Computed values

MgMnW2O8 [P-1], m/n superlattice, m = 2, n = 2 by mTASK (remark: not the ground state) → largest single-site spin moment (m_max) 4.651 μB